First-principles data

Within PBEsol, F2GeO4V2 in Pnma, No. 62 is found to have a cell volume V (Z = 4) of 403.9 Å³ and a volume per atom of 11.22 Å³.

Within r2SCAN, Ca3Hf2O7 in I4/mmm, No. 139 is found to have a cell volume V of 333.2 Å³ and a number of atoms in the cell of 24.

Within PET-OMat-S (machine-learned potential), FeSeTe in P2/m, No. 10 is found to have a volume of the conventional unit cell (6 atoms) of 114.1 Å³ and a volume per atom of 19.02 Å³.

Within PBEsol, NiPtSi2Ti2 in Pmn21, No. 31 is found to have a unit-cell volume of 164.4 Å³ and a number of atoms in the cell of 12.